Calculated properties

amorphous zirconium-oxygen (33.3 at.% Zr and 66.7 at.% O), carbon in an interstitial position, mean of the individual site values | hybrid DFT (HSE06) (remark: this method failed its lab check; a learned potential made the glass) | effective U for charge state +3 -1.30 eV | effective U for charge state +2 1.46 eV | effective U for charge state +1 -0.35 eV | effective U for charge state 0 0.31 eV | effective U for charge state -1 -0.26 eV | effective U for charge state -2 1.22 eV